Calculated properties

[r2SCAN+rVV10] LaTlSn2 [P4/mmm]: width of the hyperbolic range of photon energy = 0.00 eV, chroma C* = 4, lightness L* = 86.5, redness a* = 2, yellowness b* = 4, least plasma energy over polarisations = 4.66 eV
[DFT (r2SCAN)] orthorhombic Nb7B4C4 [Immm, no. 71]: width of the hyperbolic range of photon energy = 0.00 eV, chroma C* = 3, lightness L* = 80.2, redness a* = -2, yellowness b* = 3, least plasma energy over polarisations = 1.91 eV
[DFT (r2SCAN)] tetragonal Ca3LaIr [P4/mmm, no. 123]: width of the hyperbolic range of photon energy = 0.00 eV, chroma C* = 7, lightness L* = 77, redness a* = 7, yellowness b* = 1, least plasma energy over polarisations = 2.95 eV